DFT results

formula & space group & method & remark & result \\
\hline
AlLaS3 & R-3c & PBEsol & - & conventional cell volume (hexagonal axes) 597.7 Å³; number of atoms in the cell 30 \\
CrNb2Zr2C5 & R-3m & PBEsol & doubtful & unit cell volume (hexagonal axes) 334.5 Å³; number of atoms in the cell 30 \\
Sc4As3Te & Cmmm & HSE06 & - & cell volume (Z = 2) 344.0 Å³; volume per atom 21.50 Å³ \\
Al2Na2As3 & P21/c & PET-MAD-S 1.6 (machine-learned potential) & - & unit cell volume (56 atoms) 1277 Å³; volume per atom 22.80 Å³ \\